Calculated properties

| Formula | Symmetry | Case | Method | Remark | Result |
|---|---|---|---|---|---|
| Cu2TiSe3 | C2/m | - | DFT-r2SCAN | without LO-TO splitting | highest optical phonon frequency at Γ 319 cm-1 |
| silver(111)/Ca-terminated calcium stannate (010) stack | - | - | r2SCAN+rVV10 | - | interface spacing 2.61 Å |
| Sr3Al2As4 | C2/c | mobile holes (h⁺) | r2SCAN + spin-orbit coupling | - | thermopower at 600 K for a doping level of 1e+18 cm⁻³ 497 uV/K; thermopower at 600 K for a doping level of 1e+19 cm⁻³ 302 uV/K; thermopower at 600 K for a doping level of 1e+20 cm⁻³ 133 uV/K; thermopower at 600 K for a doping level of 1e+21 cm⁻³ 35 uV/K |
| chalcopyrite In0.5Ga0.5P | - | - | DFT-r2SCAN | - | Fröhlich effective mass for holes 0.50 m_0; electron effective mass in the Fröhlich model 0.10 m_0 |